Calculated properties

Sc6Rh5Ag [Immm] by DFT (r2SCAN) => energy above the convex hull 26 meV/atom, cohesive energy per atom 5.43 eV per atom, N(E_F) 0.50 per eV per atom, γ_band 14.0 mJ/(mol K²), D_calc 7.24 g/cm^3
Mg4RhPdGe2 [P-6m2] by DFT (r2SCAN) => energy above the convex hull 46 meV/atom, cohesive energy per atom 3.51 eV per atom, N(E_F) 0.17 per eV per atom, γ_band 3.20 mJ/(mol K²), D_calc 5.35 g/cm^3